First-principles data

FeTiO3 [P1] | r2SCAN+U | effective hole mass along a direction tilted 30° from the normal to the b–c plane: 13 m₀ | hole effective mass at 17 degrees from the direction perpendicular to the ab plane: 32 m₀
InGeF5 [Immm] | r2SCAN | hole eff. mass (a direction): 0.84 m₀ | hole eff. mass (c direction): 1.4 m₀ | hole effective mass along [010]: 9.3 m₀
KO2 [C2/c] | r2SCAN | hole effective mass along [010]: 20 m₀ | effective mass of holes at 11° to the a-axis: 34 m₀
Rb2Ca2O3 [P21/c] | r2SCAN | effective hole mass 14° away from the [101] direction: 5.9 m₀ | effective hole mass 11° away from the [10−1] direction: 8.2 m₀ | hole effective mass along [010]: 12 m₀
chalcopyrite AgAlSe2 | r2SCAN | mh* (ab plane): 1.4 m₀ | hole eff. mass (c direction): 0.99 m₀
InGaAl2Cl8 [P-3m1] | r2SCAN+rVV10 | mh* (ab plane): 4.6 m₀ | hole eff. mass (c direction): 8.8 m₀
C5H5CuN6O [P21/c] | r2SCAN+rVV10 | hole eff. mass (a direction): 1.3 m₀ | hole effective mass along [010]: 5.0 m₀
LaMnO4 [P21/c] | r2SCAN+U | hole eff. mass (a direction): 0.89 m₀ | effective mass of holes along c*: 2.8 m₀ | hole effective mass along [010]: 4.2 m₀